With HSE, we obtain for K24Mg3HgI32 (Pm-3m) a calculated band-gap energy (incl. SOC) of 2.85 eV. Calculations on OsO2 (Pa-3) with HSE yield a calculated band-gap energy (incl. SOC) of 0.31 eV and a calculated smallest direct gap including spin–orbit coupling (SOC) of 0.37 eV. With r²SCAN, we obtain for AgIn4SnS8 (R3m) a calculated band-gap energy (incl. SOC) of 0.00 eV. Calculations on Ag<sub>3</sub>Au<sub>12</sub>Zn (#123) with r²SCAN yield a calculated band-gap energy (incl. SOC) of 0.00 eV. With r²SCAN, we obtain for Nb<sub>2</sub>W<sub>4</sub>Si<sub>5</sub> (#72) a calculated band-gap energy (incl. SOC) of 0.00 eV. Calculations on YbPt(CO<sub>3</sub>)<sub>2</sub> (#2) with r²SCAN yield a calculated band-gap energy (incl. SOC) of 0.00 eV. Calculations on LaYAg<sub>2</sub>Pb<sub>2</sub> (#156) with HSE yield a calculated band-gap energy (incl. SOC) of 0.00 eV. Calculations on AuSnTe (P213) with HSE yield a calculated band-gap energy (incl. SOC) of 0.00 eV.